DFT results

DFT-r2SCAN predicts that ScLaO$_{2}$S [P4mm] has an in-plane electron effective mass m*$_{ab}$ of 1.0 m₀ and a m$_{e}$*[001] of 1.1 m₀.